PBE run on dolomite-type MgCdC2O6 (#148) finished: enthalpy of mixing ΔH_mix from the R-3c end members CdCO3 and MgCO3 = -5.077 meV atom⁻¹